formula; space group; case; functional; V/N [A^3/atom]
Hf4Ta2C3As3; C2/c; -; DFT-r2SCAN; 15.2
In4GaSb5; Imm2; (001) plane strained biaxially by +1.2%; DFT-PBEsol; 33.7
SrGe3Te4; Pm; -; MACE-MPA-0 (machine-learned potential); 30.7
Li12B2P3O4(PO4)3; P21; -; r2SCAN+rVV10; 10.2